| compound | symmetry | functional | heat capacity at constant volume (50 K) [J/(mol K)] | heat capacity at constant volume (100 K) [J/(mol K)] | heat capacity at constant volume (200 K) [J/(mol K)] | heat capacity at constant volume (298 K) [J/(mol K)] | heat capacity at constant volume (600 K) [J/(mol K)] | heat capacity at constant volume (1000 K) [J/(mol K)] | experiment |
|---|---|---|---|---|---|---|---|---|---|
| Ti<sub>4</sub>Y<sub>2</sub>O<sub>11</sub> | C2/c | r²SCAN | 37 | 117 | 245 | 316 | 389 | 411 | - |
| ordered Na<sub>0.5</sub>Li<sub>0.5</sub>NbO<sub>2</sub> | P-3m1 | r²SCAN | 3.6 | 21.2 | 56.8 | 75.2 | 92.8 | 97.2 | - |
| ScPtBiO<sub>6</sub> | P4<sub>2</sub>nm | r²SCAN | 25.2 | 70.2 | 134.1 | 170.1 | 207.9 | 217.8 | - |
| β-AlNaO<sub>2</sub> | - | r²SCAN | 8.4 | 28.0 | 55.6 | 71.6 | 90.4 | 96.0 | heat capacity = 73.64 J/(mol K) (298 K) |
| RhInCa<sub>2</sub>O<sub>6</sub> | P2<sub>1</sub>/c | r²SCAN | 27 | 83 | 162 | 200 | 235 | 244 | - |
| ZnPtSbO6 | P-31c | r²SCAN | 27.0 | 67.5 | 130.5 | 167.4 | 207.0 | 217.8 | - |
| Na<sub>2</sub>S<sub>2</sub>O<sub>8</sub> | P-1 | r²SCAN | 48 | 102 | 163 | 200 | 258 | 282 | - |
| ordered BaHf<sub>0.5</sub>Ti<sub>0.5</sub>N<sub>2</sub> | P4mm | r²SCAN | 20.8 | 42.0 | 67.6 | 80.8 | 93.6 | 97.6 | - |
| InLuBa<sub>2</sub>Se<sub>5</sub> | Cmc2<sub>1</sub> | r²SCAN+rVV10 | 104.4 | 174.6 | 209.7 | 217.8 | 222.3 | 224.1 | - |
| high-temperature clinoenstatite (MgSiO<sub>3</sub>) | C2/c | r²SCAN | 5.5 | 24.0 | 59.0 | 80.5 | 108.5 | 118.0 | MgSiO3 (phase not stated): heat capacity = 81.4 J/(mol K) (295.3 K, sample contained 5.6% Mg2SiO4; corrected for free silica) |
| pyrite-type SnN<sub>2</sub> | - | r²SCAN | 5.1 | 16.8 | 36.9 | 50.4 | 66.6 | 71.7 | - |
| Al<sub>2</sub>BaGeS<sub>6</sub> | P1 | r²SCAN | 62 | 121 | 188 | 216 | 240 | 246 | - |
| InNi<sub>2</sub>La<sub>2</sub> | P4/mbm | r²SCAN | 73.0 | 107.5 | 120.0 | 122.5 | 124.0 | 124.5 | - |
| Cd3BeTe4 | I-42m | r²SCAN+rVV10 | 92.0 | 144.8 | 177.6 | 188.8 | 196.8 | 198.4 | - |
| In<sub>3</sub>YS<sub>6</sub> | P2<sub>1</sub>/m | r²SCAN | 65 | 142 | 210 | 230 | 244 | 248 | - |
| YGaSi | Imma | r²SCAN | 19.2 | 42.9 | 62.1 | 68.4 | 73.2 | 74.1 | - |
| BeLiKF<sub>4</sub> | P6<sub>3</sub> | r²SCAN | 35.0 | 69.3 | 109.9 | 133.7 | 161.0 | 169.4 | - |
| Li4NpO5 | I4/m | r²SCAN | 19 | 72 | 157 | 196 | 234 | 243 | - |
| BaCuInSe3 | Cmcm | r²SCAN+rVV10 | 71.4 | 118.8 | 140.4 | 145.2 | 148.8 | 149.4 | - |
| Sc<sub>2</sub>S<sub>3</sub> | C2/c | r²SCAN | 18.5 | 59.0 | 99.0 | 112.0 | 121.5 | 123.5 | - |
| MoMnSr<sub>2</sub>O<sub>6</sub> | I4/m | r²SCAN+U | 36 | 95 | 168 | 202 | 235 | 244 | - |
| Cu<sub>2</sub>Mg<sub>2</sub>Sr<sub>3</sub>P<sub>4</sub> | P-3m1 | r²SCAN | 66 | 157 | 231 | 253 | 268 | 273 | - |
| Ba<sub>2</sub>UO<sub>10</sub>P<sub>2</sub> | P-1 | r²SCAN | 70 | 141 | 219 | 266 | 332 | 357 | - |
| IrTiSr<sub>2</sub>O<sub>6</sub> | C2/m | r²SCAN | 37 | 94 | 167 | 201 | 235 | 244 | - |
| K<sub>2</sub>PbNiN<sub>6</sub>O<sub>12</sub> | Fm-3 | r²SCAN+U | 132 | 246 | 343 | 389 | 471 | 513 | - |
| C<sub>10</sub>H<sub>6</sub>Cl<sub>6</sub>N<sub>2</sub>Zn | P-4b2 | r²SCAN+rVV10 | 85 | 162 | 252 | 315 | 447 | 528 | - |
| SnAg<sub>4</sub>P<sub>10</sub> | R3m | r²SCAN | 96 | 183 | 284 | 326 | 360 | 369 | - |
| Gd3RuO7 | Cmc21 | r²SCAN | 43 | 100 | 180 | 220 | 257 | 268 | - |
| InCdAgSe<sub>3</sub> | Cm | r²SCAN+rVV10 | 68.4 | 112.2 | 138.0 | 144.0 | 148.2 | 149.4 | - |
| VAlLa<sub>2</sub>O<sub>6</sub> | P2<sub>1</sub>/c | r²SCAN+U | 29 | 77 | 153 | 193 | 232 | 243 | - |
| high-temperature monoclinic BiPO<sub>4</sub> | - | r²SCAN | 25.2 | 52.2 | 83.4 | 103.2 | 131.4 | 142.2 | - |
| RhYCa<sub>3</sub>O<sub>6</sub> | R-3c | r²SCAN | 28 | 95 | 183 | 223 | 260 | 268 | - |